crystal & space group & functional & electron population outside the atomic regions per formula unit \\
\hline
PtMg5 & P-62m, #189 & DFT-r2SCAN & 2.11 \\